formula, symmetry, method, remark, result
NbWTi2Si4, Pmm2, PBEsol, -, lowest optical phonon at the zone centre (negative if imaginary) 74.12 cm⁻¹
amorphous Ge₈As₈Sb₅Se₇₉, -, r2SCAN with HSE06's shift, a learned potential made the glass, refractive index at 1550 nm 2.703